[HSE06+D3] α-CuN3 (remark: of the electrons alone, at long wavelengths): refractive index n = 2.01, double refraction = 0.774
[HSE06 hybrid DFT] MgBeSn2P2As2 (P1), (001) biaxial strain, ε = +2%: lowest zone-center optical phonon frequency (negative if imaginary) = 85.75 1/cm